Computed values

orthorhombic AgBi2InS5 (Cmc21), In_Bi, site 4a at 0 0.35 0.28; r2SCAN with HSE06 band edges (remark: further charges may be stable); ZPL position for hole capture by a center of charge -1: 1.04 eV; relaxation energy for hole capture in charge state -1: 0.49 eV; average phonon energy for hole capture in charge state -1: 19 meV; lower bound on the electron–phonon coupling strength (Huang–Rhys S) for hole capture at defect charge -1: 26.1; classical hole capture barrier (q = -1): 0.16 eV; emission peak energy for radiative hole capture in charge state -1: 0.55 eV
trigonal BaGeTeO6 (P312), Te_Ge; r2SCAN with HSE06 band edges (remark: further charges may be stable); ZPL position for hole capture by a center of charge 0: 3.11 eV; relaxation energy for hole capture in charge state 0: 1.33 eV; average phonon energy for hole capture in charge state 0: 55 meV; classical hole capture barrier (q = 0): 0.59 eV; emission peak energy for radiative hole capture in charge state 0: 1.77 eV; FWHM at 300 K of the luminescence from hole capture by a centre of charge 0: 0.72 eV